DFT results

We ran r2SCAN+rVV10 on the (101) AgMg₂InTe₄ surface (space group I4̄2m) (terminated by a half layer of Ag over Te) and found that its surface energy is 0.50 J/m².